DFT results

Ba₂PuNbO₆ (barium plutonium niobium oxide) (C2/m) was studied in r2SCAN, where its sizes of spin moments (with spin-orbit coupling, Pu) equals 4.08 μB and its net spin moment (with spin-orbit coupling) equals 4.85 μB per formula unit.
Within r²SCAN+U, TlVW₂O₈ (thallium vanadium tungsten oxide) (P3̄m1) is found to have a sizes of spin moments (with spin-orbit coupling, V) of 1.50 μB.
GdPt₂AlSi (gadolinium platinum aluminum silicide) (P4/nmm) was studied in r2SCAN, where its sizes of spin moments (with spin-orbit coupling, Gd) equals 7.10 μB.
Within r2SCAN, the Zr-Fe-Pt compound Zr₄FePt (P4/mcc) is found to have a sizes of spin moments (with spin-orbit coupling, Fe) of 2.17 μB and a net spin moment (with spin-orbit coupling) of 1.52 μB per formula unit.
Within r²SCAN+U, NaLi₂CeI₆ (sodium lithium cerium iodide) (R3) is found to have a sizes of spin moments (with spin-orbit coupling, Ce) of 1.02 μB and a net spin moment (with spin-orbit coupling) of 0.99 μB per formula unit.
Within r²SCAN+rVV10, Cs₃U₂NpSe₆ (cesium uranium neptunium selenide) (C2/m) is found to have a sizes of spin moments (with spin-orbit coupling, U) of 2.51 μB, a sizes of spin moments (with spin-orbit coupling, Np) of 3.62 μB and a net spin moment (with spin-orbit coupling) of 9.65 μB per formula unit.
Within r²SCAN+rVV10, NpS₂Br₂ (C2/m) is found to have a sizes of spin moments (with spin-orbit coupling, Np) of 2.85 μB.
Within r2SCAN, GdIrH6 (R-3m) is found to have a sizes of spin moments (with spin-orbit coupling, Gd) of 6.89 μB.
HgCoF₂ (mercury cobalt fluoride) (R3̄m) was studied in r²SCAN+U+rVV10, where its sizes of spin moments (with spin-orbit coupling, Co) equals 2.64 μB and its net spin moment (with spin-orbit coupling) equals 2.99 μB per formula unit.
Within r²SCAN+rVV10, NpK₂SbTe₄ (P2/m) is found to have a sizes of spin moments (with spin-orbit coupling, Np) of 3.70 μB.
Ba₃MgRe₂O₉ (barium magnesium rhenium oxide) (P3̄m1) was studied in r2SCAN, where its sizes of spin moments (with spin-orbit coupling, Re) equals 0.65 μB.
Within r²SCAN+U+rVV10, Rb₂WCl₆ (rubidium tungsten chloride) (C2/m) is found to have a sizes of spin moments (with spin-orbit coupling, W) of 1.23 μB.
RbCaMnI₅ (rubidium calcium manganese iodide) (C2/c) was studied in r²SCAN+U+rVV10, where its sizes of spin moments (with spin-orbit coupling, Mn) equals 4.52 μB.
PuRh₂Si₂ (plutonium rhodium silicide) (I4/mmm) was studied in r2SCAN, where its sizes of spin moments (with spin-orbit coupling, Pu) equals 4.67 μB.
Within r²SCAN+rVV10, Rb₂NaPuCl₆ (rubidium sodium plutonium chloride) (P2₁/c) is found to have a sizes of spin moments (with spin-orbit coupling, Pu) of 4.54 μB and a net spin moment (with spin-orbit coupling) of 4.86 μB per formula unit.
Fr3UBr6 (P21/c) was studied in r²SCAN+U, where its sizes of spin moments (with spin-orbit coupling, U) equals 2.68 μB and its net spin moment (with spin-orbit coupling) equals 2.90 μB per formula unit.
K₂PuTa₂O₇ (potassium plutonium tantalum oxide) (I4/mmm) was studied in r²SCAN+U, where its sizes of spin moments (with spin-orbit coupling, Pu) equals 4.82 μB.
Within r2SCAN, the Y-Co-Sn compound Y₄Co₂Sn₅ (C2/m) is found to have a sizes of spin moments (with spin-orbit coupling, Co) of 1.32 μB.
Within r2SCAN, NiAlAm₃S₇ (nickel aluminum americium sulfide) (P6₃) is found to have a sizes of spin moments (with spin-orbit coupling, Ni) of 1.28 μB, a sizes of spin moments (with spin-orbit coupling, Am) of 5.69 μB and a net spin moment (with spin-orbit coupling) of 17.53 μB per formula unit.
Within r2SCAN, Pd₁₄PtTe (palladium platinum telluride) (Amm2) is found to have a sizes of spin moments (with spin-orbit coupling, Pt) of 0.14 μB and a net spin moment (with spin-orbit coupling) of 2.78 μB per formula unit.
Within r2SCAN, SrCuPu2N4 (Cmcm) is found to have a sizes of spin moments (with spin-orbit coupling, Cu) of 0.16 μB, a sizes of spin moments (with spin-orbit coupling, Pu) of 3.23 μB, a sizes of spin moments (with spin-orbit coupling, N) of 0.20 μB and a net spin moment (with spin-orbit coupling) of 6.70 μB per formula unit.
Within r²SCAN+U, KPuO₅P (C2/c) is found to have a sizes of spin moments (with spin-orbit coupling, Pu) of 3.30 μB and a net spin moment (with spin-orbit coupling) of 3.85 μB per formula unit.
Within r2SCAN, Ni2RhIr (Cm) is found to have a sizes of spin moments (with spin-orbit coupling, Rh) of 0.30 μB, a sizes of spin moments (with spin-orbit coupling, Ir) of 0.21 μB and a net spin moment (with spin-orbit coupling) of 1.59 μB per formula unit.
the Ti-Au-Al compound Ti₃Au₂Al (P4/mmm) was studied in r2SCAN, where its sizes of spin moments (with spin-orbit coupling, Ti) equals 0.77 μB and its net spin moment (with spin-orbit coupling) equals 0.80 μB per formula unit.